DFT results

## tetragonal YHfSb (P4/nmm, no. 129), (001) slab, slab thickness = 8.1 Å
LDA results
calculated energy band gap: 0.00 eV

## tetragonal PrNi2Bi2 (P4/nmm, no. 129)
r²SCAN+rVV10 results
volume per atom: 21.5 A^3/atom

## monoclinic Eu2HoTaO6 (P21/c, no. 14)
r²SCAN results
electron DOS mass mde: 1.2 m_e
effective density of states for electrons at room temperature: 3.2e+19 cm⁻³
gap to the next-higher conduction band in the same spin channel: 0.02 eV
hole density-of-states effective mass: 50 m_e
300 K effective density of valence-band states NV: 8.9e+21 cm⁻³
splitting between the top valence band and the next same-spin band: 0.00 eV

## rhombohedral BaYMg2Au4 (R-3m, no. 166)
r²SCAN results
number of 5p electrons per barium atom in filled states: 6.0
Ba 5p-band center vs. EF (occupied states): -13.92 eV
number of 4d electrons per yttrium atom in filled states: 2.4
Y 4d-band center vs. EF (occupied states): -2.83 eV
number of 5d electrons per gold atom in filled states: 9.8
Au 5d-band center vs. EF (occupied states): -4.94 eV

## monoclinic calcium tetraborate (P21/c, no. 14)
GGA-PBE results
volume per atom: 10.3 A^3/atom

## orthorhombic BaZnCl4 (Pbcn, no. 60)
r²SCAN+rVV10 results
average Bader volume of Ba: 26.5 Å^3
average Bader volume of Zn: 11.8 Å^3
average Bader volume of Cl: 31.8 Å^3

## dolomite-type SrSn(BO3)2
r²SCAN results
effective mass of electrons: 0.66 m_e

## Sc2AsS (P63/mmc)
HISS results
electronic density of states near the Fermi level (within about 0.2 eV): 0.379 states/eV per atom

## AgCu2InF8 (I-4)
r²SCAN+U results
number of 4d electrons per silver atom in filled states: 9.9
band center ε_4d − E_VBM of occupied Ag states: -0.57 eV
number of 3d electrons per copper atom in filled states: 9.1
band center ε_3d − E_VBM of occupied Cu states: -4.54 eV
number of 5s electrons per indium atom in filled states: 0.4
band center ε_5s − E_VBM of occupied In states: -7.30 eV

## trigonal Li2La8Si6O24(O2) (P3, no. 143)
HSE results
calculated direct gap Eg^dir: 4.63 eV
calculated band-gap energy (incl. SOC): 4.62 eV

## tetragonal Sc2HfIr9 (P4/mmm, no. 123)
r²SCAN results
450 nm reflectance: 42 %
550 nm reflectance: 61 %
633 nm reflectance: 63 %
650 nm reflectance: 62 %

## Zr5Si3/InGaP2(110)
r²SCAN results
γ_int: -0.01 J/m²

## Mn6Ni16Si7 (Fm-3m)
r²SCAN results
average Bader charge of Mn: 0.82 e
average Bader charge of Ni: -0.48 e
average Bader charge of Si: 0.40 e

## rhombohedral AgAl4 (R-3m, no. 166)
r²SCAN results
NN Ag–Al separation: 2.82 angstrom
dNN(Al–Al): 2.82 angstrom

## Ti3Cr3GaGe2 (P-6)
r²SCAN results
bulk modulus: 97 GPa

## PdO2 (P-3m1)
r²SCAN results
net spin moment: 0.00 Bohr magnetons per atom

## MgRhPuO6 (P-31c)
r²SCAN results
enthalpy of formation: -2.11 eV/atom

## triclinic CsZrPS5 (P-1, no. 2)
r²SCAN+rVV10 results
m*h (23° off [011]): 2.4 m_e
m*h (5° off [11−1]): 3.0 m_e
m*h (26° off [101]): 5.8 m_e

## Pd3Pt2AuIn6 (Immm)
PET-OMat-S (machine-learned potential) results
volume per atom: 18.6 A^3/atom

## zinc-blende GeSi, magnesium interstitial defect (Mg_i)
r²SCAN results
remark: may include the filling of a band
Eb of one added Mg atom: -2.59 eV
insertion voltage for a single Mg atom: -1.30 V

## orthorhombic Co5Al3 (Cmmm, no. 65), (110) slab, outermost layer CoAl, subsurface CoAl and 2 Co
r²SCAN results
vacuum work function: 4.36 eV

## Bi2MgHfO6 (R3), at 300 K
r²SCAN results
κL,a: 2.5 W/mK
phonon thermal conductivity along b: 2.5 W/mK
lattice thermal conductivity κl in the c direction: 2.6 W/mK

## tetragonal AgPbOBr (P4/nmm, no. 129)
r²SCAN+rVV10 shifted to the HSE06 gap results
calculated E_onset − Eg: 0.03 eV
direct optical absorption onset E_onset at 10 μm⁻¹: 4.13 eV
direct absorption coefficient at 589 nm: 2.6 per μm
maximum theoretical PV efficiency for a 0.5-micrometer-thick absorber (direct absorption only): 29.6 %

## cubic Y4CuGa12 (Im-3m, no. 229)
r²SCAN results
number of 4d electrons per yttrium atom in filled states: 2.3
Y 4d-band center vs. EF (occupied states): -2.86 eV
number of 3d electrons per copper atom in filled states: 9.7
Cu 3d-band center vs. EF (occupied states): -3.92 eV
number of 4s electrons per gallium atom in filled states: 1.1
Ga 4s-band center vs. EF (occupied states): -6.47 eV

## Nb3Sb2Te5 (I-43m), 121Sb Mössbauer spectrum
r²SCAN results
Sb isomer shift relative to InSb: -0.96 mm/s
antimony nuclear quadrupole coupling e²Qq: -15.70 mm/s
electric field gradient Vzz at Sb: 35.8 ×10²¹ V/m²
EFG asymmetry parameter η at the Sb site: 0.00

## CeNiSi (I41md)
r²SCAN results
L* (CIELAB colour): 80
CIE a*: -1
CIELAB yellow-blue coordinate b*: 9
CIELAB chroma C*: 9

## tetragonal Ba2YWO6 (P42/m, no. 84)
HSE results
clamped-ion dielectric permittivity ε(∞): 4.92
refractive index: 2.22
n_max − n_min: 0.125
optical reflectivity at photon energies below Eg: 0.143
high-frequency polarizability α∞: 20.2 Å³ per formula unit

## tetragonal TiCrGe (I4/mmm, no. 139)
r²SCAN results
unsigned quadrupole coupling constant (QCC) of Cr: 3.76 MHz
highest-frequency Cr NQR line: 1.89 MHz
electric field gradient Vzz at Ge: 0.27 ×10²¹ V/m²
EFG asymmetry parameter η at the Ge site: 0.00
unsigned quadrupole coupling constant (QCC) of Ge: 1.30 MHz
highest-frequency Ge NQR line: 0.217 MHz

## CeZnB5O10 (P21/c)
r²SCAN+U results
shear modulus G: 74.5 GPa
E-modulus: 193 GPa
Poisson ratio (ν): 0.30
D_calc: 4.41 g cm⁻³
bulk modulus: 158 GPa
universal elastic anisotropy index: 0.55

## monoclinic Rb2GeS3 (C2/m, no. 12), antimony-for-germanium substitution (Sb_Ge)
r²SCAN+rVV10 with HSE06 band edges results
zero-phonon line for electron capture in charge state +1: 1.75 eV
reorganization energy for electron capture by the q = +1 defect: 0.94 eV
mean phonon energy of the q → q − 1 electron-capture transition with q = +1: 34 meV
Huang–Rhys factor (lower bound) for electron capture in the +1 charge state: 28.0
classical activation energy for non-radiative electron capture by a centre of charge +1: 0.18 eV
free-to-bound emission peak (radiative electron capture, initial q = +1): 0.81 eV

## tetragonal HfZrN2O (I4mm, no. 107), (100) slab, slab thickness = 8.0 Å
HSE results
E_vac − E_VBM: 5.39 eV

## hexagonal Y3Mg3AgAu2 (P-62m, no. 189), (11-21) slab, outermost layer a half-occupied layer of MgAg, subsurface 2 Au and, on the other side, outermost layer a half-occupied layer of MgAg, subsurface Y
r²SCAN results
γ_avg: 1.13 J/m²
isotropic part of the mean tensile surface stress: 0.4 N/m